## SiSn in P4₁22
GGA-PBEsol results
V/N: 26.6 Å3/atom

## NdCo4B in P6/mmm
r²SCAN results
absorption cross section per unit volume of a small sphere in water from 400 to 700 nm: 14 μm²/μm³
absorption cross section per unit volume of a small sphere in water from 700 to 1350 nm: 4.3 μm²/μm³